Computed values

Within DFT (PBEsol), a (11-20)-oriented surface of Sn2SSe in R-3m (4.1 Å film) is found to have an E_surf of 0.21 J/m2.

Co4GeSi3 in R3 was studied in DFT (PBEsol), where its heat of formation equals -0.61 eV atom⁻¹.